Calculated properties

## Gd4GaSbS9 (Aea2)
PBE+D3 results
conventional cell volume (120 atoms): 2596 Å³

## HfIn (P4/mmm, #123)
r2SCAN+rVV10 results
conventional cell volume: 42.14 Å³
number of formula units Z: 1
volume per atom: 21.07 Å³

## BaHg3 (Pm-3m, #221)
PBEsol results
conventional cell volume (4 atoms): 116.9 Å³

## boron fluoride oxide (BOF) (I4mm, #107)
r2SCAN0 results
conventional cell volume: 1296 Å³
number of atoms in the cell: 24

## Be4Se3S (Pmn21)
HSE06 results
conventional cell volume: 261.4 Å³
number of atoms in the cell: 16

## CoFe (Cmmm, #65)
PBE results
conventional cell volume (12 atoms): 137.4 Å³

## TiPTe3 (R-3)
PBE+D3(BJ) results
conventional cell volume (hexagonal axes): 779.6 Å³
number of atoms in the cell: 30

## HfTi5In6 (Immm)
r2SCAN+SOC results
conventional cell volume (24 atoms): 463.9 Å³
volume per atom: 19.33 Å³

## Mg2Re2O7 (Fd-3m, #227)
PET-OMat-S (machine-learned potential) results
conventional cell volume (88 atoms): 1038 Å³

## Y2Pd2O5 (P42/m)
SCAN+rVV10 results
conventional cell volume (18 atoms): 221.8 Å³

## PdAl2 (Fm-3m)
HSE06 results
conventional cell volume: 205.8 Å³
number of formula units Z: 4
volume per atom: 17.15 Å³

## neptunium(VI) oxide (NpO3) (R-3m, #166)
r2SCAN results
conventional cell volume (hexagonal axes, Z = 3): 121.3 Å³

## Cr3Rh13 (Amm2, #38)
PBEsol results
conventional cell volume: 421.3 Å³
number of formula units Z: 2

## MgSnSiO5 (Amm2)
rigid-ion Morse (force field) results
conventional cell volume: 363.5 Å³
number of atoms in the cell: 32

## Li3AlGa2O6 (Cm)
PBEsol results
conventional cell volume: 253.3 Å³
number of formula units Z: 2

## Hg6S3SeTe2 (C2/m, #12)
PBEsol results
conventional cell volume (Z = 2): 552.7 Å³